WC-type ZrSe(0001) surface, terminated by a half-occupied layer of Se over Zr / r²SCAN / direction-averaged surface stress (tensile positive) 2.1 N/m